Simulation summary

triclinic K<sub>2</sub>AgSnCl<sub>8</sub> [P-1, triclinic] was studied in DFT-HSE06, where its sizes of the largest moments within atomic spheres (Ag) equals 0.41 μB and its sizes of the largest moments within atomic spheres (Cl) equals 0.13 μB.
monoclinic RbKFe<sub>2</sub>S<sub>4</sub> [C2, monoclinic] was studied in r²SCAN+rVV10 shifted to the HSE06 gap, where its refractive index at 589 nm (along b) equals 2.32, its refractive index at 589 nm (nearly perpendicular to the bc plane) equals 2.39 and its refractive index at 589 nm (at 5° from c) equals 2.72.